## MgO (space group Fm-3m), interstitial H, in the growth that favours it most
r2SCAN with HSE06 band edges results
formation energy with Fermi level at valence band top (charge +1): -0.61 eV
formation energy with Fermi level at valence band top (charge 0): 4.68 eV
formation energy with Fermi level at valence band top (charge -1): 9.05 eV

## cubic TiFeIrAl (space group F4̄3m), H in an interstitial position, under the most favorable growth conditions for the defect
r2SCAN with HSE06 band edges results
formation energy with Fermi level at valence band top (charge +1): 0.99 eV
formation energy with Fermi level at valence band top (charge 0): 2.61 eV